crystal & space group & functional & remark & total magnetic moment per formula unit [μB] \\
\hline
NaBa₂LuF₈ & Cm, monoclinic & DFT (r2SCAN) & - & 0.00 \\
TiTe₃ & P4/mmm, tetragonal & r2SCAN+SOC & another spin order may be lower & 1.97 \\